[r²SCAN] Y2ZrIr3 [P-3m1]: states at Fermi level with spin-orbit coupling = 0.59 per eV per atom, cohesive energy with spin-orbit coupling = 6.32 eV/atom
[r²SCAN] monoclinic Ca2MgRuO6 [P21/c]: states at the Fermi level = 0.41 per eV per atom
[r2SCAN+rVV10] monoclinic RuBrCl3 [C2/m]: nearest neighbours (Ru–Cl) = 2.26 Å, nearest neighbours (Ru–Br) = 2.50 Å
[HSE] tetragonal AgIn3As2Te2 [P-4m2]: calculated least direct gap = 0.42 eV, calculated band gap with spin-orbit coupling = 0.25 eV, calculated least direct gap with spin-orbit coupling = 0.25 eV
[r²SCAN] hexagonal TaRu3 [P-6m2]: formation energy = 0.04 eV per atom
[WC] orthorhombic Nb3TiN3 [Immm] (remark: doubtful: it includes the strain energy of another functional's geometry): formation energy = -1.45 eV per atom
[rVV10] CsTi3Bi5 [P6/mmm]: formation energy = -0.28 eV per atom
[r2SCAN with the gap of HSE06, with independent particles] wolframite-type MgWO4: film's extinction coefficient k at 365 nm = 0.00, film's refractive index n at 365 nm = 2.24
[r2SCAN+U] triclinic NiCr2V3(PO4)6 [P1]: bulk modulus = 157 GPa
[r²SCAN] trigonal LaMgAu2Zn2 [P-3m1]: volume = 20.5 Å³ per atom
[DFT-LDA] orthorhombic PtCo2Rh3Al6 [Cmmm]: density of states within about 0.4 eV of the Fermi level = 0.483 states/eV per atom, largest spin moment on one atom = 0.000 μB
[r²SCAN] orthorhombic Na2LaTcN4 [Pmn21]: electron density of states mass = 5.8 m_e, effective density of conduction states at 300 K = 3.5e+20 per cm³, distance to the next conduction band = 0.00 eV, hole mass = 3.9 m_e, hole density of states mass = 8.6 m_e, effective density of valence states at 300 K = 6.4e+20 per cm³
[r2SCAN+rVV10 with HSE06 band edges] P4/mmm TiAl (101)/C2/c Nb2O5 (100) (remark: this method failed a lab check: a barrier's change between two metals on one substrate): electron barrier = 0.197 eV, hole barrier = 3.91 eV
[r²SCAN] tetragonal CrNiPt6 [P4/mmm]: calculated band gap = 0.00 eV
[HSE] orthorhombic Pt3V2S8 [Pbam], (010) slab, outermost layer S, subsurface Pt and S, from the bulk band edges: surface ionization energy = 5.77 eV
[CHGNet 0.3.0 (machine-learned potential)] infinite-layer SrCuO2 [P4/mmm], -0.75% uniaxial strain along [001]: energy relative to the unstrained cell = 0.288 meV/atom, uniaxial stress, positive in tension = -0.877 GPa
[r2SCAN shifted to the HSE06 gap] orthorhombic PbCrO4 [Pnma]: onset of direct absorption at 1 per μm = 3.09 eV, calculated onset above band gap = 0.17 eV, onset of direct absorption at 10 per μm = 3.37 eV, direct absorption at 589 nm = 0.00 per μm, efficiency of an ideal solar cell 0.5 μm thick by direct absorption = 3.8 %
[r²SCAN] monoclinic Sr2RuTaO6 [C2/m]: mean Bader basin volume (Sr) = 15.8 Å³, mean Bader basin volume (Ru) = 11.3 Å³, mean Bader basin volume (Ta) = 8.9 Å³, mean Bader basin volume (O) = 12.3 Å³
[r²SCAN] rhombohedral Al2PbZrO6 [R3], R3 site ordering, fraction of unlike pairs = 54%: calculated band gap = 3.41 eV
[r2SCAN+rVV10] Pm-3m ScPd3 (100) grown on F-43m CdSe (100): shortest distance across = 2.56 Å, interface dipole = -1.85 eV
[r²SCAN] orthorhombic Ho2SiO4S [Pbcm], absolute temperature 300 K: frequency below which heat is carried in 100 nm grains (50%) = 75 cm-1, frequency below which heat is carried in 100 nm grains (90%) = 285 cm-1
[r²SCAN] orthorhombic Mg5Bi [Cmmm]: plasma frequency = 6.68 eV, rms Fermi velocity = 10.1 ×10⁵ m/s, resistivity times mean free path = 11.5 ×10⁻¹⁶ Ω m², lowest plasma frequency = 6.65 eV, highest plasma frequency = 6.74 eV, resistivity times mean free path along best axis = 11.4 ×10⁻¹⁶ Ω m²
[r²SCAN] tetragonal WMnRh6 [P4/mmm]: nearest neighbours (Rh–Rh) = 2.67 Å, nearest neighbours (W–Rh) = 2.68 Å, nearest neighbours (Mn–Rh) = 2.70 Å
[rev-vdW-DF2] PdCrS4 [P2/m]: density of states within about 0.2 eV of the Fermi level = 0.457 states/eV per atom, spin polarisation near the Fermi level = 57.20 %, largest spin moment on one atom = 2.398 μB
[r2SCAN+rVV10] tetragonal GeS2 [P42/nmc], absolute temperature 600 K: cubic forces at classical thermal displacements percent of harmonic = 22, four phonon percent of heat carrying phonons scattering = 16, tunnelling percent of conductivity = 2
[r²SCAN] orthorhombic Y4Au3Ga [Pmm2] (remark: metallic, and in good metals electrons carry most of the heat): bulk over shear modulus = 3.88, longitudinal sound speed = 3.58 km/s, transverse sound speed = 1.57 km/s, mean sound speed = 1.77 km/s, Debye temperature = 183 K, minimum lattice thermal conductivity = 0.45 W/(m K)
[r²SCAN] tetragonal RbGdF4 [P4/mmm]: effective density of valence states at 300 K = 1.4e+20 per cm³, distance to the next valence band of its spin = 0.24 eV, distance to the valence top of the other spin = 0.25 eV
[r2SCAN+U] CrP4O12 [P21]: volume = 14.4 Å³ per atom
[r²SCAN] MgNb2Pd9 [P4/mmm]: field gradient Vzz (Mg) = 0.16 ×10²¹ V/m², field gradient's asymmetry (Mg) = 0.00, quadrupole coupling size (Mg) = 0.777 MHz, highest NQR line (Mg) = 0.233 MHz, field gradient Vzz (Nb) = 1.12 ×10²¹ V/m², field gradient's asymmetry (Nb) = 0.00
[r2SCAN+D3(BJ)] Mg2Ga2S5, 2D form, parallel-stacked bilayer, S on top of Ga: binding energy of the two layers = 0.278 J/m²
[PET-OMat-S (machine-learned potential)] K5LiSbAs [R3m]: volume = 36.1 Å³ per atom
[HSE] tetragonal Cs2MoOBr5 [I4mm]: lowest optical phonon at the zone centre (negative if imaginary) = 11.17 cm⁻¹